Simulation summary

Calculations on Ti2TaNb3 (space group P-1) with DFT (PBEsol) yield a unit cell volume of 206.0 Å³ and a number of formula units Z of 2. With SevenNet-l3i5 (machine-learned potential), we obtain for SiSn (space group P3m1) a unit cell volume of 165.6 Å³ and a number of formula units Z of 3. With PET-MAD-S 1.6 (machine-learned potential), we obtain for CaCs<sub>2</sub>I<sub>4</sub> (space group I4/mmm) a cell volume V (14 atoms) of 725.1 Å³. Calculations on AgCu4F7 (space group Imm2) with r2SCAN meta-GGA yield a unit cell volume (24 atoms) of 299.5 Å³. Calculations on Ga4SiO4 (space group I-4) with SevenNet-l3i5 (machine-learned potential) yield a conventional cell volume (18 atoms) of 290.1 Å³. With r2SCAN meta-GGA, we obtain for Rb4K2OTe2 (space group I4/mmm) a unit cell volume (Z = 2) of 657.8 Å³. With HSE06 hybrid DFT, we obtain for SrGa<sub>2</sub>O<sub>4</sub> (strontium gallate) (space group Fd-3m) a cell volume V of 700.6 Å³ and a number of atoms in the cell of 56. With r2SCAN meta-GGA, we obtain for tetragonal erbium iron germanide (ErFe4Ge2) (space group P4_2/mnm, #136) a unit cell volume of 209.7 Å³, a number of formula units Z of 2 and a volume per atom of 14.98 Å³.